Simulation summary

PBEsol+DMFT predicts that cubic RhAg (space group Pm-3m, No. 221) has a Sommerfeld coefficient of 16.570 mJ/(mol K²). PBEsol+DMFT gives the (100) surface of BaNi2Si (space group Pmmn) (4.0 Å film) a Sommerfeld coefficient of 4.496 mJ/(mol K²).